Computed values

Formula  Space group  Functional  Result
BaCaTaN3  C2/c  r2SCAN meta-GGA  unit cell volume 852.5 Å³; number of formula units Z 8
Sn2SSe  R-3m  DFT (PBEsol)  unit cell volume (hexagonal axes) 298.5 Å³; number of formula units Z 3; volume per atom 24.88 Å³